| compound | space group | theory | remark | result |
|---|---|---|---|---|
| hydrogen chloride (HCl) | I4mm, no. 107 | r2SCAN+D3(BJ) | doubtful | unit cell volume (Z = 2) 76.51 Å³; volume per atom 19.13 Å³ |
| HfTi<sub>2</sub>Zn | P4/mmm, no. 123 | hybrid DFT (HSE06) | - | unit cell volume 71.38 Å³; number of formula units Z 1; volume per atom 17.84 Å³ |
| NaLiTa2O6 | R3 | SevenNet-l3i5 (machine-learned potential) | - | unit cell volume (hexagonal axes) 351.1 Å³; number of formula units Z 3 |
| ZnHgSSe | P3m1 | PBE+D3(BJ) | - | unit cell volume 99.53 Å³; number of formula units Z 1 |
| ZrW<sub>2</sub>VC<sub>4</sub> | C2/m, no. 12 | vdW-DF2 | - | unit cell volume (16 atoms) 182.8 Å³; volume per atom 11.42 Å³ |
| Ag<sub>2</sub>ZnF<sub>5</sub> | Cmcm, no. 63 | DFT (PBEsol) | - | unit cell volume 493.5 Å³; number of formula units Z 4 |
| TiPd<sub>4</sub> | I4/m, no. 87 | hybrid DFT (HSE06) | - | unit cell volume 148.8 Å³; number of formula units Z 2 |
| HfNbCoSi<sub>2</sub> | C2/m, no. 12 | DFT (r2SCAN) | - | unit cell volume 294.1 Å³; number of atoms in the cell 20; volume per atom 14.71 Å³ |
| LaBiRuAlO6 | R3 | r2SCAN+D3(BJ) | - | unit cell volume (hexagonal axes) 347.1 Å³; number of formula units Z 3 |
| TeP<sub>2</sub>O<sub>6</sub>F<sub>2</sub> | P-3, no. 147 | SevenNet-l3i5+D3(BJ) (machine-learned potential) | - | unit cell volume (11 atoms) 158.1 Å³ |
| Sc<sub>3</sub>GaO<sub>6</sub> | R3, no. 146 | DFT (LDA) | - | unit cell volume (hexagonal axes) 324.1 Å³; number of formula units Z 3 |
| lithium metasilicate (Li<sub>2</sub>SiO<sub>3</sub>) | Cmc2<sub>1</sub>, no. 36 | DFT (r2SCAN) | - | unit cell volume 233.1 Å³; number of formula units Z 4 |
| CaHfO<sub>2</sub>F<sub>2</sub> | R3m, no. 160 | SevenNet-0 (machine-learned potential) | - | unit cell volume (hexagonal axes) 224.5 Å³; number of formula units Z 3 |
| La3Cu2O7 | I4/mmm | DFT (PBEsol) | - | unit cell volume 295.2 Å³; number of atoms in the cell 24 |
| Cd<sub>2</sub>Zn<sub>4</sub>SeTe<sub>5</sub> | P3m1, no. 156 | Stillinger-Weber (force field) | - | unit cell volume 349.2 Å³; number of formula units Z 1; volume per atom 29.10 Å³ |
| Pb<sub>15</sub>CrS<sub>48</sub> | Cm, no. 8 | r2SCAN+rVV10 | - | unit cell volume 3293 Å³; number of atoms in the cell 128 |
| Li3CuB4C4 | P2/m | DFT (PBE) | - | unit cell volume 96.69 Å³; number of atoms in the cell 12 |
| perovskite InCrO<sub>3</sub> | - | r2SCAN+rVV10 | - | unit cell volume 207.8 Å³; number of atoms in the cell 20; volume per atom 10.39 Å³ |
| LaLuGeN2O2 | P3m1 | DFT (r2SCAN) | - | unit cell volume (7 atoms) 116.0 Å³ |
| NdHoZr2O7 | Imma | DFT (r2SCAN) | - | unit cell volume 592.2 Å³; number of formula units Z 4 |
| GeO2 | I4/m | DFT (r2SCAN) | - | unit cell volume 272.4 Å³; number of atoms in the cell 24 |
| NbMoIr<sub>4</sub>Al<sub>2</sub> | P4/mmm, no. 123 | PET-MAD-S 1.6 (machine-learned potential) | - | unit cell volume (Z = 1) 115.6 Å³; volume per atom 14.45 Å³ |
| Mg<sub>2</sub>Hg<sub>4</sub>SSe<sub>5</sub> | P3m1, no. 156 | r2SCAN-L | - | unit cell volume 339.9 Å³; number of atoms in the cell 12 |
| Co<sub>2</sub>Pb<sub>3</sub> | P-3m1, no. 164 | EAM (force field) | doubtful: it relaxed to a cell whose proportions differ from the given one's by over 8% | unit cell volume 117.3 Å³; number of atoms in the cell 5 |
| Na<sub>4</sub>Li<sub>2</sub>RhSb<sub>4</sub> | P4/mnc, no. 128 | r2SCAN+rVV10 | - | unit cell volume (Z = 2) 490.8 Å³ |
| CsNaCd<sub>8</sub>Sb<sub>6</sub> | Pmmm, no. 47 | DFT (PBE) | - | unit cell volume (16 atoms) 512.6 Å³ |
| TiHfAu | P4/nmm, no. 129 | hybrid DFT (HSE06) | - | unit cell volume 113.4 Å³; number of atoms in the cell 6 |
| Nd<sub>3</sub>AgSiS<sub>7</sub> | P6<sub>3</sub>, no. 173 | hybrid DFT (HSE06) | - | unit cell volume 528.5 Å³; number of atoms in the cell 24 |
| H<sub>2</sub>GaCl<sub>5</sub> | P1, no. 1 | PET-OMAD-S+D3(BJ) (machine-learned potential) | - | unit cell volume 172.9 Å³; number of formula units Z 1 |
| PuOs<sub>2</sub>Ge<sub>2</sub> | I4/mmm, no. 139 | DFT (LDA) | - | unit cell volume (Z = 2) 170.3 Å³ |
| nickel oxalate (NiC<sub>2</sub>O<sub>4</sub>) | P2<sub>1</sub>/c, no. 14 | r2SCAN+U | - | unit cell volume 137.6 Å³; number of atoms in the cell 14 |
| CuZn2AlS4 | I-42m | AM05 | - | unit cell volume (Z = 2) 300.6 Å³ |